Crystal, Space group, Functional, Computed energy gap [eV], experiment
LaCuOTe, P4/nmm, B3LYP, 2.8, "band gap = 2.3 eV (ZrCuSiAs type, direct)"